| Crystal | Space group | Theory | Cohesive energy with SOC [eV/atom] | measured |
|---|---|---|---|---|
| LuTa₃O₉ | P2₁/m | DFT (r2SCAN) | 7.30 | - |
| C3H18N9O8Ta | Pc | r²SCAN+rVV10 | 4.11 | - |
| Sc3IrO7 | C2221 | DFT (r2SCAN) | 6.32 | - |
| HfZrO4 | P21/c | DFT (r2SCAN) | 7.55 | - |
| Ca2IrO4 | Pbca | DFT (r2SCAN) | 5.39 | - |
| K₄IrO₆ | R-3c | DFT (r2SCAN) | 3.73 | - |
| C6H12N6O8Pt | P21/c | r²SCAN+rVV10 | 4.65 | - |
| WO3 | Im-3 | DFT (r2SCAN) | 6.29 | WO3 (P21/c): cohesive energy = 2439.8 kJ/mol, or 6.3217 eV per atom (atomisation enthalpy at 298 K) |
| AlTiTaO₆ | P-31c | DFT (r2SCAN) | 6.84 | - |